{"formula": "hexagonal gallium phosphide", "case": "valence-band holes", "xc": "PBEsol on HSE06 bands+SOC", "density of states mass of all valleys at 300 K [m_e]": 0.57, "effective density of states at 300 K [×10¹⁹ per cm³]": 1.1, "modelled Seebeck coefficient at 1e18 per cm3 at 300 K [μV/K]": 390, "modelled highest power factor at 300 K [μW/(cm K²)]": 15, "electronic permittivity": 9.40, "static permittivity": 11.4}